DFT results

We ran r2SCAN+U on NiAl2GeO6 (R3) and found that its volume per atom is 9.0 Å^3/atom.